Calculated properties

HSE06+BSE run on H₂Ca₂O₃ in #164, +1.6% uniaxial strain along [11-20], other dimensions held finished: median energy of optical transitions = 8.880 eV
r²SCAN run on YVNi2Sn2 in R3m, (01-12) surface, no spin (remark: may be polar) finished: γ_surf = 1.58 J/m²
r²SCAN run on crystalline Au₃Ta deposited on amorphous ZrO₂, interfacial oxygen 4.5 nm⁻² (remark: a learned potential made the glass) finished: workfunction of the detached gate metal = 5.893 eV, rigid work of separation = 3.344 J/m²
r²SCAN+U run on Mn₃SiS₂F₆ in #5 finished: bulk-to-shear modulus ratio = 2.99, P-wave velocity VP = 5.05 km/s, transverse speed of sound = 2.43 km/s, Debye velocity = 2.73 km/s, θD = 336 K, minimum lattice contribution to the thermal conductivity = 0.94 W/(m·K)
r²SCAN run on α-Na₂Ti₃Cl₈ (101̄4) (remark: may be polar) finished: γ_surf = 0.35 J/m²
r²SCAN+rVV10 run on La₇BiSb₂N₂ in #139 finished: bulk elastic modulus = 68 GPa
r²SCAN run on Au₈Zn₂Al in #12 finished: real permittivity ε′ at 633 nm = -15, imaginary relative permittivity (2nk) at 633 nm = 14
r²SCAN run on LaNi₆As₄ in #187 finished: free-carrier plasma frequency = 3.24 eV, vF,rms = 3.66 ×10⁵ m/s, electrical resistivity times electron MFP = 18.0 ×10⁻¹⁶ Ω m², minimum unscreened plasma frequency = 2.80 eV, plasma frequency along the direction where it is highest = 3.98 eV, best-axis ρλ = 12.2 ×10⁻¹⁶ Ω m²
PET-MAD-S 1.6 (machine-learned potential) run on B3N2As in C222 finished: atomic volume = 8.3 Å^3/atom
r²SCAN run on TbMn₂Ge₂ in #139 finished: bulk elastic modulus = 86 GPa
the study of doping limits (r²SCAN, against HSE06's band edges) run on Y₃InO₆ in #148 finished: n-type doping limit below the CBM = 0.86 eV, VBM-referenced Fermi energy at the hole-doping limit = 0.68 eV, doping limit (lesser of n-type and p-type) = 0.68 eV
r²SCAN run on RePt₈ in #139 finished: lowest q = 0 optical phonon frequency ν_opt (minus sign if imaginary) = 77.91 cm-1
r²SCAN run on Na₃H₂F in #139 finished: average electronic part of the relative permittivity = 2.443, long-wavelength index of refraction (isotropic average) = 1.563, birefringence Δn (ne − no) = -0.025
HSE06 run on VMo₂Si₃C₆ in #156 (remark: doubtful: it includes the strain energy of another functional's geometry) finished: E_form = 0.07 eV per atom
HSE06 run on MgMn₂F₆ in #136 finished: electronic dielectric constant = 2.16, optical index n = 1.47, birefringence magnitude = 0.025, sub-gap reflectivity R = 0.036, high-frequency polarizability α∞ = 7.40 Å³ per formula unit
r²SCAN run on CaCoSi₂ in #11 finished: ρ × λ (worst axis) = 33.7 ×10⁻¹⁶ Ω m²